## Cs2PdIrO6 [P-3m1]
HSE results
calculated band gap: 2.1 eV